Computed values

* hexagonal CrCoGe (#194): LDA near-Fermi-level density of states (DOS, window half-width ≈ 0.4 eV) 1.159 states/eV per atom, spin polarization around the Fermi energy 25.86 %, maximum local spin moment 1.199 μB
* SnSi2Ge3 (P3m1): GFN1-xTB (tight binding) lowest zone-centre optic mode frequency (negative when imaginary) 40.41 cm⁻¹
* monoclinic Fe$_{3}$Al$_{8}$ (#15): r²SCAN+rVV10 largest site-resolved magnetic moment 1.13 μB, saturation magnetization 0.00 T, modulus of the electron spin polarization P(E$_{F}$) 0.00 %, lowest energy among non-FM spin configurations, referenced to FM -26 meV per magnetic atom
* orthorhombic barium manganese tetrafluoride(100) slab (#36), BaMnF$_{4}$ termination above BaMnF$_{4}$: r²SCAN+U surface energy per unit area 0.56 J/m^2
* YIr$_{2}$/GaN (0001): r²SCAN interfacial energy 0.87 J/m^2
* orthorhombic Sc$_{6}$TiIn$_{5}$ (#65): r²SCAN number of 5p electrons per indium atom in filled states 2.5, In 5p-band center vs. E$_{F}$ (occupied states) -2.38 eV
* rhombohedral Ba$_{2}$AgP (#166): GGA-PBEsol enthalpy of formation -0.61 eV per atom
* a-HfAlZrO$_{x}$ (Hf:Al:Zr = 52:32:16): r²SCAN+rVV10 (remark: a learned potential made the glass) optical dielectric constant 3.99, static dielectric constant (electronic + ionic) 16.5